DFT results

Within EAM (force field), orthorhombic Co1 Fe3 [Cmmm, orthorhombic] is found to have a cell volume of 92.38 Å³ and a number of formula units Z of 2.